Formula	Method	Remark	Allen-Feldman thermal conductivity (100 K) [W/(m K)]	Allen-Feldman thermal conductivity (150 K) [W/(m K)]	Allen-Feldman thermal conductivity (200 K) [W/(m K)]	Allen-Feldman thermal conductivity (250 K) [W/(m K)]	Allen-Feldman thermal conductivity (400 K) [W/(m K)]	Allen-Feldman thermal conductivity (500 K) [W/(m K)]
amorphous As27Te73	r2SCAN+rVV10	a learned potential made the glass; this method failed its lab check; its conductivities tend to be low	0.123	0.127	0.129	0.130	0.130	0.131